First-principles data

bixbyite indium sesquioxide [Ia$\bar{3}$], carbon at the oxygen position neighboring molybdenum at the indium position (C$_{O}$–Mo$_{In}$); r²SCAN (remark: C_O–Mo_In(+6) has rearranged away from the named sites; C_O–Mo_In(+6) may not be converged; the host may rearrange around C_O–Mo_In(+6); the host may rearrange around C_O(+4); a level of C_O–Mo_In may be missing); complex binding energy (energy released on pairing) for (C$_{O}$–Mo$_{In}$) (q = +6) formed from C$_{O}$ (q = +4) + Mo$_{In}$ (q = +2): -2.61 eV
α-quartz silicon dioxide, phosphorus at the silicon position neighboring hydrogen in an interstitial position (P$_{Si}$–H$_{i}$); HSE; complex binding energy (energy released on pairing) for (P$_{Si}$–H$_{i}$) (q = 0) formed from P$_{Si}$ (q = +1) + H$_{i}$ (q = -1): 2.14 eV
wurtzite AlN [P63mc], Ti on Al's site next to Zr on Al's site; HSE; complex binding energy (energy released on pairing) for E$_F$ at the VBM: -0.51 eV; complex binding energy (energy released on pairing) for E$_F$ at midgap: -0.51 eV; complex binding energy (energy released on pairing) for E$_F$ at the CBM: 0.71 eV; complex binding energy (energy released on pairing) for neutral defects: 0.75 eV
magnesia [Fm$\bar{3}$m], nitrogen at the oxygen position neighboring sodium at the magnesium position (N$_{O}$–Na$_{Mg}$); PBE0 (remark: N_O–Na_Mg(+4) may not be converged; N_O(+4) may not be converged); complex binding energy (energy released on pairing) for (N$_{O}$–Na$_{Mg}$) (q = +4) formed from N$_{O}$ (q = +4) + Na$_{Mg}$ (q = 0): 2.27 eV
ZB gallium(III) arsenide, copper at the gallium position neighboring nitrogen at the arsenic position (Cu$_{Ga}$–N$_{As}$); HSE; complex binding energy (energy released on pairing) for (Cu$_{Ga}$–N$_{As}$) (q = 0) formed from Cu$_{Ga}$ (q = 0) + N$_{As}$ (q = 0): 0.17 eV; complex binding energy (energy released on pairing) for (Cu$_{Ga}$–N$_{As}$) (q = -1) formed from Cu$_{Ga}$ (q = -1) + N$_{As}$ (q = 0): 0.24 eV; complex binding energy (energy released on pairing) for (Cu$_{Ga}$–N$_{As}$) (q = -2) formed from Cu$_{Ga}$ (q = -2) + N$_{As}$ (q = 0): 0.27 eV
4H-carborundum, carbon interstitial neighboring fluorine in an interstitial position (C$_{i}$–F$_{i}$); r²SCAN (remark: the host may rearrange around C_i–F_i(+3)); complex binding energy (energy released on pairing) for (C$_{i}$–F$_{i}$) (q = +3) formed from C$_{i}$ (q = +2) + F$_{i}$ (q = +1): 1.50 eV
diamond (carbon), substitutional aluminum impurity neighboring a carbon interstitial (Al$_{C}$–C$_{i}$); HSE (remark: Al_C–C_i(+2) has rearranged away from the named sites); complex binding energy (energy released on pairing) for (Al$_{C}$–C$_{i}$) (q = +2) formed from Al$_{C}$ (q = +1) + C$_{i}$ (q = +1): 4.26 eV
monoclinic zirconium oxide [P2$_1$/c], carbon at the oxygen position neighboring fluorine in an interstitial position (C$_{O}$–F$_{i}$); r²SCAN (remark: C_O–F_i(+4) can rearrange into a lower defect; C_O–F_i can rearrange into a lower defect; F_i can rearrange into a lower defect); complex binding energy (energy released on pairing) for (C$_{O}$–F$_{i}$) (q = +4) formed from C$_{O}$ (q = +5) + F$_{i}$ (q = -1): 2.52 eV
HfZrO4 [Pc], La on Zr's site next to Ti on Hf's site, an ordered alloy; PBE0 (remark: the host may rearrange around La_Zr–Ti_Hf(+1)); complex binding energy (energy released on pairing) for (La$_{Zr}$–Ti$_{Hf}$) (q = +1) formed from La$_{Zr}$ (q = 0) + Ti$_{Hf}$ (q = +1): 0.45 eV
wurtzite gallium(III) nitride, zinc at the gallium position neighboring beryllium in an interstitial position (Zn$_{Ga}$–Be$_{i}$); r²SCAN; complex binding energy (energy released on pairing) for (Zn$_{Ga}$–Be$_{i}$) (q = +1) formed from Zn$_{Ga}$ (q = -1) + Be$_{i}$ (q = +2): 1.47 eV
rutile GeO2 [P42/mnm], F on O's site next to Si on Ge's site; HSE; complex binding energy (energy released on pairing) for (F$_{O}$–Si$_{Ge}$) (q = +1) formed from F$_{O}$ (q = +1) + Si$_{Ge}$ (q = 0): 0.12 eV
rutile stannic oxide, zinc at the tin position neighboring zinc at the tin position (Zn$_{Sn}$–Zn$_{Sn}$); PBE0 (remark: the host may rearrange around Zn_Sn–Zn_Sn(0)); complex binding energy (energy released on pairing) for (Zn$_{Sn}$–Zn$_{Sn}$) (q = 0) formed from Zn$_{Sn}$ (q = 0) + Zn$_{Sn}$ (q = 0): 1.94 eV
polar orthorhombic hafnium dioxide [Pca2$_1$], silicon at the hafnium position neighboring tantalum at the hafnium position (Si$_{Hf}$–Ta$_{Hf}$); HSE (remark: some electrons of Si_Hf–Ta_Hf(-4) may be the host's own; the host may rearrange around Si_Hf–Ta_Hf(-4)); complex binding energy (energy released on pairing) for (Si$_{Hf}$–Ta$_{Hf}$) (q = -4) formed from Si$_{Hf}$ (q = -2) + Ta$_{Hf}$ (q = -2): -0.07 eV
Cu2O [Pn-3m], Cl on O's site next to interstitial H; HSE (remark: the host may rearrange around Cl_O(-1)); complex binding energy (energy released on pairing) for (Cl$_{O}$–H$_{i}$) (q = -1) formed from Cl$_{O}$ (q = -1) + H$_{i}$ (q = 0): 1.09 eV
hexagonal La2O3 [P-3m1], vacancy of La next to interstitial H; HSE (remark: the host may rearrange around v_La–H_i(0); the host may rearrange around v_La(-1)); complex binding energy (energy released on pairing) for (V$_{La}$–H$_{i}$) (q = 0) formed from V$_{La}$ (q = -1) + H$_{i}$ (q = +1): 1.18 eV
zinc-blende ZnSe, selenium–zinc divacancy (V$_{Se}$–V$_{Zn}$); HSE; complex binding energy (energy released on pairing) for (V$_{Se}$–V$_{Zn}$) (q = +1) formed from V$_{Se}$ (q = +2) + V$_{Zn}$ (q = -1): 1.52 eV; complex binding energy (energy released on pairing) for (V$_{Se}$–V$_{Zn}$) (q = 0) formed from V$_{Se}$ (q = +2) + V$_{Zn}$ (q = -2): 2.10 eV; complex binding energy (energy released on pairing) for (V$_{Se}$–V$_{Zn}$) (q = -2) formed from V$_{Se}$ (q = 0) + V$_{Zn}$ (q = -2): 0.88 eV